Simulation summary

Ca3Ni4Al7 intermetallic in C2/m, monoclinic; DFT-r2SCAN (remark: metallic, and in good metals electrons carry most of the heat); Pugh's ratio B/G: 1.87; longitudinal sound velocity: 6.18 km/s; transverse acoustic velocity: 3.45 km/s; average elastic wave velocity vm: 3.84 km/s; T_Debye: 444 K; κL,min: 1.1 W/m-K
strontium yttrium vanadium oxide (Sr2YVO6) in C2/m, monoclinic; DFT-r2SCAN; Pugh's ratio B/G: 2.67; longitudinal sound velocity: 6.69 km/s; transverse acoustic velocity: 3.34 km/s; average elastic wave velocity vm: 3.75 km/s; T_Debye: 472 K; κL,min: 1.3 W/m-K
C14H13NO3S in P-1; r²SCAN+rVV10; Pugh's ratio B/G: 2.52; longitudinal sound velocity: 3.51 km/s; transverse acoustic velocity: 1.79 km/s; average elastic wave velocity vm: 2.01 km/s; T_Debye: 282 K; κL,min: 0.88 W/m-K
Sc4Zr5 intermetallic in I4/mmm, tetragonal; DFT-r2SCAN (remark: metallic, and in good metals electrons carry most of the heat); Pugh's ratio B/G: 2.17; longitudinal sound velocity: 4.80 km/s; transverse acoustic velocity: 2.57 km/s; average elastic wave velocity vm: 2.87 km/s; T_Debye: 297 K; κL,min: 0.67 W/m-K